First-principles data

| Crystal | Space group | Theory | Remark | Result |
|---|---|---|---|---|
| rhombohedral Ba2SSe | R-3m, no. 166 | LDA | - | cell volume (hexagonal axes) 392.2 Å³; number of formula units Z 3 |
| rhombohedral Hg7Se2Te5 | R3m, no. 160 | Stillinger-Weber (force field) | - | cell volume (hexagonal axes, 42 atoms) 1346 Å³ |
| orthorhombic NaLiPaTe3 | Cmcm, no. 63 | r2SCAN+rVV10 | - | cell volume (Z = 4) 738.7 Å³ |
| orthorhombic CdZn2STe2 | C222, no. 21 | HISS | - | cell volume 294.2 Å³; number of atoms in the cell 12 |
| tetragonal ordered In0.75Ga0.25P | I422, no. 97 | PBEsol | - | cell volume 309.3 Å³; number of atoms in the cell 16; volume per atom 19.33 Å³ |
| trigonal Co3Ir2Pt | P3m1, no. 156 | r2SCAN | - | cell volume (6 atoms) 78.30 Å³ |
| orthorhombic MgCuZn | Imma, no. 74 | HSE06 | - | cell volume 185.9 Å³; number of formula units Z 4; volume per atom 15.49 Å³ |
| Y2Fe2Ni15 | R-3m | r2SCAN | - | cell volume (hexagonal axes, 57 atoms) 706.8 Å³ |
| monoclinic Li2PdRh2O6 | C2/m, no. 12 | r2SCAN | - | cell volume (Z = 2) 227.7 Å³; volume per atom 10.35 Å³ |
| rhombohedral SrZn | R-3m, no. 166 | r2SCAN | - | cell volume (hexagonal axes) 413.8 Å³; number of formula units Z 6; volume per atom 34.48 Å³ |
| tetragonal NiSn2 | I4/mcm, no. 140 | r2SCAN | - | cell volume 225.3 Å³; number of atoms in the cell 12 |
| orthorhombic Ga2InAsSb2 | Imm2, no. 44 | PET-OMat-S (machine-learned potential) | - | cell volume (12 atoms) 357.3 Å³; volume per atom 29.78 Å³ |
| hexagonal La2CuSiAs | P63/mmc, no. 194 | r2SCAN | - | cell volume 247.2 Å³; number of formula units Z 2 |
| SnO2 | P321 | r2SCAN | - | cell volume 321.6 Å³; number of formula units Z 9 |
| rhombohedral Li4NCl | R-3m, no. 166 | WC | - | cell volume (hexagonal axes) 228.2 Å³; number of atoms in the cell 18; volume per atom 12.68 Å³ |
| trigonal Mg2Pb2SSe3 | P3m1, no. 156 | vdW-DF-cx | - | cell volume 254.8 Å³; number of formula units Z 1 |
| hexagonal Ti6Ge2Pt | P-62m, no. 189 | PET-MAD-S 1.6 (machine-learned potential) | - | cell volume 148.6 Å³; number of formula units Z 1; volume per atom 16.51 Å³ |
| tetragonal Pd2Au | I4/mmm, no. 139 | PET-OMat-S (machine-learned potential) | - | cell volume (6 atoms) 96.84 Å³; volume per atom 16.14 Å³ |
| TbPO4 | I41/amd | AM05 | - | cell volume (24 atoms) 289.4 Å³; volume per atom 12.06 Å³ |
| monoclinic Li2CeIBr5 | Cm, no. 8 | r2SCAN+rVV10 | - | cell volume (Z = 2) 536.6 Å³ |
| orthorhombic CoPd5Ni6 | Pmm2, no. 25 | EAM (force field) | - | cell volume 154.4 Å³; number of atoms in the cell 12 |
| trigonal LiCrS2 | P-3m1, no. 164 | PBE | not the ground state | cell volume 63.41 Å³; number of formula units Z 1 |
| fluorite-type CoSi2 | Fm-3m, no. 225 | PET-OMat-S (machine-learned potential) | - | cell volume 153.7 Å³; number of atoms in the cell 12; volume per atom 12.81 Å³ |
| tetragonal InPS4 | I-4, no. 82 | optB88-vdW | - | cell volume 294.3 Å³; number of atoms in the cell 12 |
| monoclinic SnCd5SeTe5 | Pm, no. 6 | PBEsol | - | cell volume 365.8 Å³; number of atoms in the cell 12; volume per atom 30.48 Å³ |
| orthorhombic RbMnGa2O5 | Ama2, no. 40 | r2SCAN+U | - | cell volume (Z = 4) 554.8 Å³; volume per atom 15.41 Å³ |
| YCu2Pb | Fm-3m | LDA | - | cell volume 284.5 Å³; number of formula units Z 4 |
| orthorhombic Cu6SnWSe4S4 | Imm2, no. 44 | vdW-DF3-opt1 | - | cell volume 662.6 Å³; number of atoms in the cell 32 |
| tetragonal MgMnPt2N | P4/mmm, no. 123 | PBEsol | not the ground state | cell volume (5 atoms) 67.85 Å³ |
| monoclinic Sr3MnN3H | P21/m, no. 11 | r2SCAN | - | cell volume (Z = 2) 262.9 Å³ |
| orthorhombic Y2S3 | Pnma, no. 62 | r2SCAN+rVV10 | - | cell volume 428.0 Å³; number of formula units Z 4; volume per atom 21.40 Å³ |
| monoclinic Pb6Sn2Te3S5 | Cm, no. 8 | r2SCAN | - | cell volume (32 atoms) 967.2 Å³ |